- Cr2Si (Pnma): r²SCAN total spin moment 0.05 μB/formula unit
- Ge2NiO6 (Pnnm): r²SCAN total spin moment 0.00 μB/formula unit
- MnIrCoGe (F-43m): GGA-PBEsol total spin moment 5.00 μB/formula unit
- GeHg2S4 (I-42m): HSE06 total spin moment 0.00 μB/formula unit
- Cu2Er5Pd2 (I4/mmm): r²SCAN (remark: 4f moments left out; the magnetic order is undecided) total spin moment 1.22 μB/formula unit
- ZrTaN3 (P63mc): r²SCAN total spin moment 0.00 μB/formula unit
- MnNi2 (C2/m): BEEF-vdW (remark: not the ground state) total spin moment 4.64 μB/formula unit
- Sc3Te4 (R3m): r2SCAN+rVV10 total spin moment 0.00 μB/formula unit
- CuRhZn2 (P4/mmm): r²SCAN total spin moment 0.00 μB/formula unit
- Ta2VMnCo2 (C2/m): TASK (remark: doubtful; another spin order may be lower) total spin moment 4.43 μB/formula unit
- CCl6FGa (P-1): r2SCAN+rVV10 total spin moment 0.00 μB/formula unit
- Bi4S5Te (Pnma): r2SCAN+rVV10 total spin moment 0.00 μB/formula unit
- EuGe4In2Ir4 (I-42m): r²SCAN total spin moment 0.00 μB/formula unit
- CrRh2Te4 (C2/m): r²SCAN total spin moment 0.00 μB/formula unit
- KMnRb4S4 (C2/c): GGA-PBE total spin moment 0.00 μB/formula unit
- Ir3NiSi4 (P21/m): r²SCAN total spin moment 0.00 μB/formula unit
- I2SeTeW2 (Imm2): r²SCAN total spin moment 0.00 μB/formula unit
- Ca2SnO4 (Pbam): r²SCAN total spin moment 0.00 μB/formula unit
- B2CaO4(II): r²SCAN total spin moment 0.00 μB/formula unit
- As8Bi14S12SnTc (P3m1): r²SCAN total spin moment 0.00 μB/formula unit
- Cs2Se3Ti (Cmcm): HSEsol total spin moment 0.00 μB/formula unit
- AsSc4Te3 (P63/mmc): r2SCAN+rVV10 total spin moment 0.00 μB/formula unit
- BrCl5Cs2Os (I4mm): GGA-PBEsol (remark: other calculations of this phase find no net moment) total spin moment 2.00 μB/formula unit
- Al2CTe (I-42d): r2SCAN+rVV10 total spin moment 0.00 μB/formula unit
- Bi7Ge8SbTe20 (P3m1): r2SCAN+D4 total spin moment 0.00 μB/formula unit
- F9Li2Rb3Y (P-3m1): r²SCAN total spin moment 1.00 μB/formula unit
- K2NiF4-type Ba2O4Sn: r2SCAN+rVV10 total spin moment 0.00 μB/formula unit
- CuNa2RbSe2 (I4/mmm): r2SCAN+rVV10 total spin moment 0.00 μB/formula unit
- Mo2FeB2 (P4/mbm): r²SCAN (remark: other calculations of this phase find no net moment) total spin moment 2.36 μB/formula unit
- Al8Ir5Os2 (Cmmm): r²SCAN total spin moment 0.00 μB/formula unit
- F6RuSb (R-3): r²SCAN (remark: another spin order may be lower) total spin moment 1.00 μB/formula unit
- B4HfMg (P6/mmm): r²SCAN total spin moment 0.00 μB/formula unit